First-principles data

## tetragonal AgGaS2
vdW-DF3-opt2 results
unit cell volume (16 atoms): 344.8 Å³

## Cu2MgIn2S5 (No. 20)
DFT-HSE06 results
unit cell volume (Z = 4): 871.2 Å³

## GaVO4 (No. 13)
DFT-r2SCAN results
unit cell volume: 116.0 Å³
number of atoms in the cell: 12
volume per atom: 9.668 Å³

## Li4AgAuF10 (Amm2)
PBE+D3(BJ) results
remark: doubtful: it relaxed to a cell whose proportions differ from the given one's by over 8%
unit cell volume: 429.4 Å³
number of formula units Z: 2
volume per atom: 13.42 Å³